Calculated properties

tetragonal MgCoNi2N (space group P4/mmm) was studied in vdW-DF2, where its unit cell volume (5 atoms) equals 59.16 Å³. Within DFT-HSE06, orthorhombic ZrTi3N2 (space group Amm2) is found to have a cell volume V (12 atoms) of 156.3 Å³ and a volume per atom of 13.03 Å³. Within DFT-PBEsol, tetragonal NiO (space group P4_2/mmc) is found to have a unit cell volume of 38.31 Å³ and a number of atoms in the cell of 4. Within r²SCAN+D3, tetragonal Hf2Au (space group I4/mmm) is found to have a conventional cell volume of 120.1 Å³ and a number of formula units Z of 2. Within r²SCAN+rVV10, CuSnP (space group R-3m) is found to have a volume of the unit cell (hexagonal axes, 18 atoms) of 338.6 Å³. Within DFT-PBEsol, LaNbO4 (space group P2/c) is found to have a cell volume of 162.1 Å³ and a number of formula units Z of 2. Within SevenNet-l3i5 (machine-learned potential), RbCuMnN2 (space group P-4m2) is found to have a conventional cell volume (Z = 1) of 81.88 Å³. Within MACE-MPA-0 (machine-learned potential), rhombohedral MgCdSn2O6 (space group R3) is found to have a unit cell volume (hexagonal axes) of 367.3 Å³, a number of atoms in the cell of 30 and a volume per atom of 12.24 Å³. hexagonal Sc3P2Bi (space group P6_3/mmc) was studied in PET-OMat-S (machine-learned potential), where its conventional cell volume (Z = 2) equals 255.2 Å³ and its volume per atom equals 21.26 Å³. Within DFT-r2SCAN, LuAuGe (space group P63mc) is found to have a unit cell volume (6 atoms) of 119.6 Å³. tetragonal CuFeS2 (space group P-4m2) was studied in r²SCAN+rVV10, where its unit cell volume equals 70.96 Å³ and its number of formula units Z equals 1. trigonal MgHgSeS (space group P3m1) was studied in DFT-r2SCAN, where its unit cell volume equals 104.1 Å³ and its number of atoms in the cell equals 4.